Computed values

r2SCAN gives TaGeSb (P4/nmm) a cell volume of 114.4 Å³ and a number of atoms in the cell of 6.
rVV10 gives HfTi2S5Se (P3m1) a cell volume of 190.7 Å³ and a number of atoms in the cell of 9.
r2SCAN gives BaMgTe2 (R3m) a cell volume (hexagonal axes) of 409.3 Å³, a number of atoms in the cell of 12 and a volume per atom of 34.11 Å³.
LDA predicts that In2Ga3As2Sb3 (Imm2) has a cell volume of 554.9 Å³ and a number of formula units Z of 2.
PBEsol predicts that ordered Mg0.5Cd0.5S0.5Se0.5 (P3m1) has a cell volume (4 atoms) of 101.6 Å³.
r²SCAN+D3(BJ) gives alpha-SnO (P4/nmm) a cell volume (Z = 2) of 68.86 Å³.
r2SCAN gives Fe2B7 (Pbam) a cell volume of 514.8 Å³ and a number of atoms in the cell of 72.
rVV10 predicts that TiSn2Se6 (C2/m) has a cell volume of 462.4 Å³ and a number of atoms in the cell of 18.
r2SCAN gives Au3In (I4/mmm) a cell volume of 147.2 Å³ and a number of formula units Z of 2.
r2SCAN gives MnCo2Ir2ZnGa2 (P4mm) a cell volume (8 atoms) of 101.7 Å³.
r2SCAN predicts that MgZnO2 (R-3m) has a cell volume (hexagonal axes) of 114.1 Å³ and a number of formula units Z of 3.
r2SCAN predicts that BaIr2Se4 (P21/m) has a cell volume of 359.0 Å³ and a number of formula units Z of 2.
PBEsol gives Sc2Zr3S7 (P-1) a cell volume (12 atoms) of 230.8 Å³ and a volume per atom of 19.23 Å³.
HSE06 gives Ba2SbBr (R-3m) (remark: doubtful: two programs disagree under PBEsol) a cell volume (hexagonal axes, Z = 3) of 515.0 Å³.
r2SCAN gives KAgRu2O8 (C2/m) a cell volume of 372.0 Å³, a number of atoms in the cell of 24 and a volume per atom of 15.50 Å³.
r2SCAN gives Cs3AlO3 (P21/c) a cell volume (Z = 4) of 647.6 Å³.